Within r2SCAN, Mg2Y6Ga3Si (space group I4mm) is found to have a cell volume V of 574.9 Å³ and a number of atoms in the cell of 24. Within r²SCAN-L, ordered AgSe$_{0.5}$S$_{0.5}$ (space group No. 8) is found to have a unit-cell volume of 168.1 Å³ and a number of atoms in the cell of 8. Within vdW-DF2, ordered LiTa$_{0.5}$Nb$_{0.5}$O$_3$ (space group No. 38) is found to have a cell volume V (20 atoms) of 296.5 Å³. Within PBEsol, ordered Ta$_{0.5}$Nb$_{0.5}$P (space group No. 7) is found to have a volume of the unit cell (8 atoms) of 124.0 Å³ and a volume per atom of 15.50 Å³.